Simulation summary

## monoclinic Sr<sub>8</sub>NiMn<sub>2</sub>N<sub>8</sub> (C2/m, no. 12)
r²SCAN results
Sr 4d PDOS at E<sub>F</sub> (states/eV/Sr atom): 0.058
Ni 3d PDOS at E<sub>F</sub> (states/eV/Ni atom): 0.73
Mn 3d PDOS at E<sub>F</sub> (states/eV/Mn atom): 0.67
N 2p PDOS at E<sub>F</sub> (states/eV/N atom): 0.24